When cubic Li2SnSb (Fm-3m, #225) is calculated with r2SCAN, the smallest principal plasma frequency ħω_p is 9.15 eV, the fraction of incident solar radiation absorbed by a flat surface is 10 %, the −ε1/ε2 at 300 nm is 0.00, the reflectivity at 300 nm is 31 %, the visible light transmission (VLT) at 10 nm film thickness is 38 % and the polarization contrast in reflectance at 300 nm is 0 points.

We ran r2SCAN+rVV10 on SeIBr2 (Imm2) and found that its smallest principal plasma frequency ħω_p is 0.22 eV, its fraction of incident solar radiation absorbed by a flat surface is 48 %, its −ε1/ε2 at 633 nm is 0.00, its reflectivity at 633 nm is 55 %, its visible light transmission (VLT) at 10 nm film thickness is 32 % and its polarization contrast in reflectance at 633 nm is 69 points.